Computed values

## Ga3 Mg1 Pd1 (space group P2_1/c, monoclinic)
r²SCAN results
distance to the convex hull: 78 meV atom⁻¹
cohesive energy: 3.17 eV per atom
total DOS at the Fermi energy: 0.30 per eV per atom
unrenormalised electronic heat capacity coefficient: 3.50 mJ/(mol K²)
D_calc: 6.55 g/cm³

## Co1 Fe2 Ga1 (space group P4/mmm, tetragonal)
r²SCAN results
distance to the convex hull: 53 meV atom⁻¹
cohesive energy: 4.36 eV per atom
total DOS at the Fermi energy: 0.43 per eV per atom
unrenormalised electronic heat capacity coefficient: 4.08 mJ/(mol K²)
D_calc: 8.30 g/cm³

## EuCdSn (space group P63mc)
r²SCAN results
distance to the convex hull: 0.0 meV atom⁻¹
cohesive energy: 2.82 eV per atom
total DOS at the Fermi energy: 0.14 per eV per atom
unrenormalised electronic heat capacity coefficient: 0.99 mJ/(mol K²)
D_calc: 7.67 g/cm³
E_form (SOC): -0.649 eV per atom

## Al1 Ni12 V3 (space group P4/mmm, tetragonal)
r²SCAN results
distance to the convex hull: 35 meV atom⁻¹
cohesive energy: 4.84 eV per atom
total DOS at the Fermi energy: 0.75 per eV per atom
unrenormalised electronic heat capacity coefficient: 28.3 mJ/(mol K²)
D_calc: 8.40 g/cm³

## Au1 N3 Sc4 (space group P6_3/mmc, hexagonal)
r²SCAN results
distance to the convex hull: 83 meV atom⁻¹
cohesive energy: 6.00 eV per atom
total DOS at the Fermi energy: 0.34 per eV per atom
unrenormalised electronic heat capacity coefficient: 6.40 mJ/(mol K²)
D_calc: 6.42 g/cm³
E_form (SOC): -1.771 eV per atom

## Ge3 La2 Zn1 (space group Fmmm, orthorhombic)
r²SCAN results
distance to the convex hull: 20 meV atom⁻¹
cohesive energy: 4.27 eV per atom
total DOS at the Fermi energy: 0.38 per eV per atom
unrenormalised electronic heat capacity coefficient: 5.34 mJ/(mol K²)
D_calc: 6.71 g/cm³

## Ir1 Mn2 O9 Ra3 (space group R-3m, rhombohedral)
r²SCAN+U results
distance to the convex hull: 45 meV atom⁻¹
total DOS at the Fermi energy: 0.10 per eV per atom
unrenormalised electronic heat capacity coefficient: 3.5 mJ/(mol K²)
D_calc: 8.63 g/cm³
E_form (SOC): -2.239 eV per atom

## Am2 La1 N3 (space group C2/m, monoclinic)
r²SCAN results
distance to the convex hull: 27 meV atom⁻¹
cohesive energy: 5.16 eV per atom
total DOS at the Fermi energy: 0.51 per eV per atom
unrenormalised electronic heat capacity coefficient: 7.26 mJ/(mol K²)
D_calc: 11.19 g/cm³
E_form (SOC): -1.424 eV per atom

## Ag1 Ni2 Se3 (space group P-3m1, trigonal)
r²SCAN results
distance to the convex hull: 27 meV atom⁻¹
cohesive energy: 3.57 eV per atom
total DOS at the Fermi energy: 0.09 per eV per atom
unrenormalised electronic heat capacity coefficient: 1.32 mJ/(mol K²)
D_calc: 6.96 g/cm³

## monophosphate tungsten bronze W4O10(PO4)
r²SCAN+U results
distance to the convex hull: 0.0 meV atom⁻¹
total DOS at the Fermi energy: 0.06 per eV per atom
unrenormalised electronic heat capacity coefficient: 2.9 mJ/(mol K²)
D_calc: 6.31 g/cm³
N(EF) including spin-orbit coupling: 0.07 per eV per atom

## Bi1 Ca1 Y1 (space group I4/mmm, tetragonal)
r²SCAN+rVV10 results
distance to the convex hull: 25 meV atom⁻¹
cohesive energy: 3.88 eV per atom
total DOS at the Fermi energy: 0.42 per eV per atom
unrenormalised electronic heat capacity coefficient: 2.94 mJ/(mol K²)
D_calc: 5.90 g/cm³
E_form (SOC): -0.823 eV per atom

## PtAgSb (space group F-43m)
r²SCAN results
distance to the convex hull: 100 meV atom⁻¹
cohesive energy: 3.89 eV per atom
total DOS at the Fermi energy: 0.46 per eV per atom
unrenormalised electronic heat capacity coefficient: 3.24 mJ/(mol K²)
D_calc: 11.2 g/cm³
E_form (SOC): -0.169 eV per atom

## Ag4 Al4 Y3 (space group Immm, orthorhombic)
r²SCAN results
distance to the convex hull: 57 meV atom⁻¹
cohesive energy: 3.87 eV per atom
total DOS at the Fermi energy: 0.48 per eV per atom
unrenormalised electronic heat capacity coefficient: 12.5 mJ/(mol K²)
D_calc: 5.88 g/cm³

## Hf2Cu3Ag (space group P4mm)
r²SCAN results
distance to the convex hull: 92 meV atom⁻¹
cohesive energy: 4.61 eV per atom
total DOS at the Fermi energy: 0.33 per eV per atom
unrenormalised electronic heat capacity coefficient: 4.68 mJ/(mol K²)
D_calc: 11.5 g/cm³
E_form (SOC): -0.068 eV per atom

## LaRhPdSn2 (space group P4/nmm)
r²SCAN results
distance to the convex hull: 9 meV atom⁻¹
cohesive energy: 4.84 eV per atom
total DOS at the Fermi energy: 0.49 per eV per atom
unrenormalised electronic heat capacity coefficient: 5.75 mJ/(mol K²)
D_calc: 8.75 g/cm³
E_form (SOC): -0.835 eV per atom

## Br12 Mn1 Sc7 (space group R-3, rhombohedral)
r²SCAN+rVV10 results
distance to the convex hull: 16 meV atom⁻¹
cohesive energy: 4.14 eV per atom
total DOS at the Fermi energy: 0.31 per eV per atom
unrenormalised electronic heat capacity coefficient: 14.4 mJ/(mol K²)
D_calc: 4.21 g/cm³

## Al1 Ca1 Cu2 Ga1 (space group P4/nmm, tetragonal)
r²SCAN results
distance to the convex hull: 97 meV atom⁻¹
cohesive energy: 3.54 eV per atom
total DOS at the Fermi energy: 0.43 per eV per atom
unrenormalised electronic heat capacity coefficient: 5.10 mJ/(mol K²)
D_calc: 4.96 g/cm³

## Co1 Cu3 La4 (space group P4/mmm, tetragonal)
r²SCAN results
distance to the convex hull: 72 meV atom⁻¹
cohesive energy: 4.08 eV per atom
total DOS at the Fermi energy: 0.82 per eV per atom
unrenormalised electronic heat capacity coefficient: 15.52 mJ/(mol K²)
D_calc: 6.99 g/cm³

## Sc8AsP3Te4 (space group R-3m)
r²SCAN results
distance to the convex hull: 38 meV atom⁻¹
cohesive energy: 4.96 eV per atom
total DOS at the Fermi energy: 0.45 per eV per atom
unrenormalised electronic heat capacity coefficient: 17.1 mJ/(mol K²)
D_calc: 4.86 g/cm³
E_form (SOC): -1.556 eV per atom

## In5 Ir3 La2 (space group Cmc2_1, orthorhombic)
r²SCAN results
distance to the convex hull: 29 meV atom⁻¹
cohesive energy: 4.72 eV per atom
total DOS at the Fermi energy: 0.52 per eV per atom
unrenormalised electronic heat capacity coefficient: 12.2 mJ/(mol K²)
D_calc: 10.61 g/cm³
E_form (SOC): -0.590 eV per atom

## Ga3 Ir1 Ni2 Ti3 (space group P-62m, hexagonal)
r²SCAN results
distance to the convex hull: 72 meV atom⁻¹
cohesive energy: 4.95 eV per atom
total DOS at the Fermi energy: 0.40 per eV per atom
unrenormalised electronic heat capacity coefficient: 8.46 mJ/(mol K²)
D_calc: 8.65 g/cm³
E_form (SOC): -0.618 eV per atom

## CrAm6Si2S14 (space group P3)
r²SCAN results
distance to the convex hull: 0.0 meV atom⁻¹
cohesive energy: 4.60 eV per atom
total DOS at the Fermi energy: 0.46 per eV per atom
unrenormalised electronic heat capacity coefficient: 25.1 mJ/(mol K²)
D_calc: 6.65 g/cm³
E_form (SOC): -1.677 eV per atom

## MgNi3Sn2 (space group P6/mmm)
r²SCAN results
distance to the convex hull: 234 meV atom⁻¹
cohesive energy: 3.72 eV per atom
total DOS at the Fermi energy: 0.65 per eV per atom
unrenormalised electronic heat capacity coefficient: 9.24 mJ/(mol K²)
D_calc: 7.25 g/cm³
E_form (SOC): -0.017 eV per atom

## Sc4Ir3Al (space group P4/mmm)
r²SCAN results
distance to the convex hull: 60 meV atom⁻¹
cohesive energy: 6.08 eV per atom
total DOS at the Fermi energy: 0.33 per eV per atom
unrenormalised electronic heat capacity coefficient: 6.32 mJ/(mol K²)
D_calc: 9.50 g/cm³
E_form (SOC): -0.940 eV per atom

## Al1 Sn1 Y1 (space group I4_1md, tetragonal)
r²SCAN results
distance to the convex hull: 136 meV atom⁻¹
cohesive energy: 4.13 eV per atom
total DOS at the Fermi energy: 0.14 per eV per atom
unrenormalised electronic heat capacity coefficient: 0.96 mJ/(mol K²)
D_calc: 5.33 g/cm³
E_form (SOC): -0.476 eV per atom

## Co3 Sc1 Zr2 (space group P-3m1, trigonal)
r²SCAN results
distance to the convex hull: 0.0 meV atom⁻¹
cohesive energy: 5.27 eV per atom
total DOS at the Fermi energy: 0.42 per eV per atom
unrenormalised electronic heat capacity coefficient: 5.94 mJ/(mol K²)
D_calc: 6.91 g/cm³

## Bi1 In1 Tl1 (space group P-6m2, hexagonal)
r²SCAN+rVV10 results
distance to the convex hull: 30 meV atom⁻¹
cohesive energy: 2.52 eV per atom
total DOS at the Fermi energy: 0.44 per eV per atom
unrenormalised electronic heat capacity coefficient: 3.15 mJ/(mol K²)
D_calc: 9.98 g/cm³
E_form (SOC): 0.001 eV per atom

## As1 Mg1 Pd14 (space group Amm2, orthorhombic)
r²SCAN results
distance to the convex hull: 64 meV atom⁻¹
cohesive energy: 4.04 eV per atom
total DOS at the Fermi energy: 1.08 per eV per atom
unrenormalised electronic heat capacity coefficient: 40.8 mJ/(mol K²)
D_calc: 10.97 g/cm³

## C4 Ga1 Zr6 (space group Cmcm, orthorhombic)
r²SCAN results
distance to the convex hull: 0.0 meV atom⁻¹
cohesive energy: 7.05 eV per atom
total DOS at the Fermi energy: 0.31 per eV per atom
unrenormalised electronic heat capacity coefficient: 8.0 mJ/(mol K²)
D_calc: 6.59 g/cm³

## Cr2Pt5Al (space group Pbam)
r²SCAN results
distance to the convex hull: 25 meV atom⁻¹
cohesive energy: 5.46 eV per atom
total DOS at the Fermi energy: 0.62 per eV per atom
unrenormalised electronic heat capacity coefficient: 11.68 mJ/(mol K²)
D_calc: 15.64 g/cm³
E_form (SOC): -0.564 eV per atom

## Co2 La8 Rh3 (space group C2/m, monoclinic)
r²SCAN results
distance to the convex hull: 87 meV atom⁻¹
cohesive energy: 4.77 eV per atom
total DOS at the Fermi energy: 0.53 per eV per atom
unrenormalised electronic heat capacity coefficient: 16.2 mJ/(mol K²)
D_calc: 6.72 g/cm³

## Fe3Sb(PO4)4 (space group Pm)
r²SCAN+U results
distance to the convex hull: 76 meV atom⁻¹
total DOS at the Fermi energy: 0.11 per eV per atom
unrenormalised electronic heat capacity coefficient: 6.2 mJ/(mol K²)
D_calc: 3.84 g/cm³
E_form (SOC): -2.101 eV per atom